Simulation summary

Zn₂AgSr₈ (space group Cm) / DFT-r2SCAN / distance to the convex hull: 78 meV atom⁻¹ / cohesive energy: 1.88 eV per atom / total density of states (TDOS) at E_F: 0.80 per eV per atom / γ_band: 20.9 mJ/(mol K²) / density ρ: 3.29 g/cm^3
Pt₃Ni₃V (space group P6₃/m) / DFT-r2SCAN / distance to the convex hull: 40 meV atom⁻¹ / cohesive energy: 5.39 eV per atom / total density of states (TDOS) at E_F: 1.01 per eV per atom / γ_band: 16.59 mJ/(mol K²) / density ρ: 14.79 g/cm^3 / SOC-corrected formation energy: -0.284 eV per atom
Al₄GeSb₂Te (space group I-42m) / r²SCAN+rVV10, harmonic / r2SCAN first phonon gap ω_top/ω_bottom (no gap = 1): 1.44 / ZPVE (r²SCAN): 37.5 meV atom⁻¹ / r2SCAN phonon entropy S_ph(298 K): 255.2 J/(mol K)
Sn₂Ru₃Ta₂ (space group R3m) / DFT-r2SCAN / isochoric molar heat capacity at 50 K: 43.4 J/(mol K) / isochoric molar heat capacity at 100 K: 109.9 J/(mol K) / isochoric molar heat capacity at 200 K: 153.3 J/(mol K) / isochoric molar heat capacity at 298 K: 164.5 J/(mol K) / isochoric molar heat capacity at 600 K: 172.2 J/(mol K) / isochoric molar heat capacity at 1000 K: 173.6 J/(mol K)
Hf2ZrN4 (space group Cmcm) / DFT-r2SCAN / isochoric molar heat capacity at 50 K: 23.1 J/(mol K) / isochoric molar heat capacity at 100 K: 56.0 J/(mol K) / isochoric molar heat capacity at 200 K: 103.6 J/(mol K) / isochoric molar heat capacity at 298 K: 132.3 J/(mol K) / isochoric molar heat capacity at 600 K: 161.7 J/(mol K) / isochoric molar heat capacity at 1000 K: 169.4 J/(mol K)
Rh₅BaP₂ (space group Immm) / DFT-r2SCAN / distance to the convex hull: 15 meV atom⁻¹ / cohesive energy: 5.23 eV per atom / total density of states (TDOS) at E_F: 0.35 per eV per atom / γ_band: 6.72 mJ/(mol K²) / density ρ: 9.04 g/cm^3
Al₃Cu₇Ru₂ (space group I-4m2), (001) plane strained biaxially by +1% / PBEsol+DMFT / γ_el: 20.94 mJ/(mol K²)
Sc2ZrP2 (space group P4/mbm) / DFT-r2SCAN / distance to the convex hull: 81 meV atom⁻¹ / cohesive energy: 5.44 eV per atom / total density of states (TDOS) at E_F: 0.60 per eV per atom / γ_band: 7.05 mJ/(mol K²) / density ρ: 4.44 g/cm^3
Al₃Nb₂Y₄C₃ (space group C2/c) / DFT-r2SCAN / distance to the convex hull: 77 meV atom⁻¹ / cohesive energy: 5.77 eV per atom / total density of states (TDOS) at E_F: 0.36 per eV per atom / γ_band: 10.1 mJ/(mol K²) / density ρ: 4.87 g/cm^3
VTaSi₂P₂ (space group P4mm) / PBEsol+DMFT / γ_el: 4.032 mJ/(mol K²)
Ta5Si3B (space group P63/mcm) / DFT-r2SCAN / distance to the convex hull: 10 meV atom⁻¹ / cohesive energy: 7.34 eV per atom / total density of states (TDOS) at E_F: 0.39 per eV per atom / γ_band: 8.37 mJ/(mol K²) / density ρ: 12.69 g/cm^3 / SOC-corrected formation energy: -0.680 eV per atom
SrBa₃Sb₂O₉ (space group P-1) / DFT-r2SCAN / isochoric molar heat capacity at 50 K: 84 J/(mol K) / isochoric molar heat capacity at 100 K: 165 J/(mol K) / isochoric molar heat capacity at 200 K: 258 J/(mol K) / isochoric molar heat capacity at 298 K: 306 J/(mol K) / isochoric molar heat capacity at 600 K: 352 J/(mol K) / isochoric molar heat capacity at 1000 K: 366 J/(mol K)
V₄CrS₈ (space group P6₃/mmc) / DFT-r2SCAN / 50 K vibrational entropy: 10 J/(mol K) / 100 K vibrational entropy: 53 J/(mol K) / 200 K vibrational entropy: 172 J/(mol K) / 298 K vibrational entropy: 273 J/(mol K) / 600 K vibrational entropy: 480 J/(mol K) / 1000 K vibrational entropy: 642 J/(mol K)
Ti3O3N2 (space group Cmcm) / r²SCAN, harmonic / r2SCAN first phonon gap ω_top/ω_bottom (no gap = 1): 1 / ZPVE (r²SCAN): 75.9 meV atom⁻¹ / r2SCAN phonon entropy S_ph(298 K): 124.8 J/(mol K)
Ga₁₂CoZr₄ (space group Im-3m) / DFT-r2SCAN / distance to the convex hull: 75 meV atom⁻¹ / cohesive energy: 4.06 eV per atom / total density of states (TDOS) at E_F: 0.38 per eV per atom / γ_band: 15.3 mJ/(mol K²) / density ρ: 7.47 g/cm^3
B2 GaCo (space group Pm-3m), [001], [110] shear strain component = +6.75% / PBEsol+DMFT / γ_el: 3.736 mJ/(mol K²)
V2Fe (space group P-3m1) / PBEsol+DMFT / γ_el: 4.704 mJ/(mol K²)
GaCu₄Sc₅ (space group P4/mmm) / DFT-r2SCAN / distance to the convex hull: 10 meV atom⁻¹ / cohesive energy: 4.21 eV per atom / total density of states (TDOS) at E_F: 0.67 per eV per atom / γ_band: 15.7 mJ/(mol K²) / density ρ: 5.27 g/cm^3
amorphous Hf-Zr-O (cation ratio Hf:Zr = 84:16) / r²SCAN+rVV10 (remark: a learned potential made the glass) / phonon contribution to the entropy at 300 K: 2.42 k_B per atom / vibrational zero-point energy: 67.7 meV atom⁻¹
amorphous Al50Si50 oxynitride with 50% N / r²SCAN+rVV10 (remark: a learned potential made the glass) / phonon contribution to the entropy at 300 K: 1.43 k_B per atom / vibrational zero-point energy: 101 meV atom⁻¹
amorphous Zr₀.₃₆La₀.₂₆Si₀.₂₆Al₀.₁₂Ox / r²SCAN+rVV10 (remark: a learned potential made the glass) / phonon contribution to the entropy at 300 K: 2.25 k_B per atom / vibrational zero-point energy: 76.3 meV atom⁻¹
La₃O₄Br (space group Cmcm) / DFT-r2SCAN / isochoric molar heat capacity at 50 K: 49.6 J/(mol K) / isochoric molar heat capacity at 100 K: 99.2 J/(mol K) / isochoric molar heat capacity at 200 K: 153.6 J/(mol K) / isochoric molar heat capacity at 298 K: 174.4 J/(mol K) / isochoric molar heat capacity at 600 K: 192.8 J/(mol K) / isochoric molar heat capacity at 1000 K: 196.8 J/(mol K)
amorphous Zr57Mg29La14 oxynitride with 50% N / r²SCAN+rVV10 (remark: a learned potential made the glass) / phonon contribution to the entropy at 300 K: 2.37 k_B per atom / vibrational zero-point energy: 66.1 meV atom⁻¹
BeCd₃Te₄ (space group I-42m) / r²SCAN+rVV10 / isochoric molar heat capacity at 50 K: 92.0 J/(mol K) / isochoric molar heat capacity at 100 K: 144.8 J/(mol K) / isochoric molar heat capacity at 200 K: 177.6 J/(mol K) / isochoric molar heat capacity at 298 K: 188.8 J/(mol K) / isochoric molar heat capacity at 600 K: 196.8 J/(mol K) / isochoric molar heat capacity at 1000 K: 198.4 J/(mol K)
Ba2In (space group I4/mmm) / DFT-r2SCAN / distance to the convex hull: 25 meV atom⁻¹ / cohesive energy: 2.57 eV per atom / total density of states (TDOS) at E_F: 0.52 per eV per atom / γ_band: 3.69 mJ/(mol K²) / density ρ: 4.42 g/cm^3
Ag₃NbMg₂ (space group P4/mmm), with the lattice vectors of Mg₂NbPd₃ / PBEsol+DMFT / γ_el: 7.098 mJ/(mol K²)
GaAlTe3 (space group Cc) / r²SCAN, harmonic / r2SCAN first phonon gap ω_top/ω_bottom (no gap = 1): 1.08 / ZPVE (r²SCAN): 27.3 meV atom⁻¹ / r2SCAN phonon entropy S_ph(298 K): 200.0 J/(mol K)
monoclinic Cu₂GeS₃ (space group Cc) / DFT-r2SCAN / 50 K vibrational entropy: 19.8 J/(mol K) / 100 K vibrational entropy: 60.0 J/(mol K) / 200 K vibrational entropy: 130.8 J/(mol K) / 298 K vibrational entropy: 182.4 J/(mol K) / 600 K vibrational entropy: 281.4 J/(mol K) / 1000 K vibrational entropy: 356.4 J/(mol K) [observed: standard entropy 190.3 J/(mol K) (298 K, EMF)]
AlGaPt₂Sr (space group I-4m2) / DFT-r2SCAN / distance to the convex hull: 23 meV atom⁻¹ / cohesive energy: 4.90 eV per atom / total density of states (TDOS) at E_F: 0.43 per eV per atom / γ_band: 5.10 mJ/(mol K²) / density ρ: 9.58 g/cm^3 / SOC-corrected formation energy: -0.958 eV per atom
Sc₈SiTe₃ (space group Pm) / DFT-r2SCAN / distance to the convex hull: 0.0 meV atom⁻¹ / cohesive energy: 4.53 eV per atom / total density of states (TDOS) at E_F: 0.57 per eV per atom / γ_band: 16.1 mJ/(mol K²) / density ρ: 4.62 g/cm^3 / SOC-corrected formation energy: -0.881 eV per atom
Fr2TcF6 (space group P-3m1) / DFT-r2SCAN / 50 K vibrational entropy: 63.0 J/(mol K) / 100 K vibrational entropy: 135.0 J/(mol K) / 200 K vibrational entropy: 239.4 J/(mol K) / 298 K vibrational entropy: 314.1 J/(mol K) / 600 K vibrational entropy: 459.0 J/(mol K) / 1000 K vibrational entropy: 570.6 J/(mol K)
La₂CaS₂F₄ (space group I4/mmm) / DFT-r2SCAN / 50 K vibrational entropy: 15.3 J/(mol K) / 100 K vibrational entropy: 65.7 J/(mol K) / 200 K vibrational entropy: 170.1 J/(mol K) / 298 K vibrational entropy: 247.5 J/(mol K) / 600 K vibrational entropy: 396.9 J/(mol K) / 1000 K vibrational entropy: 509.4 J/(mol K)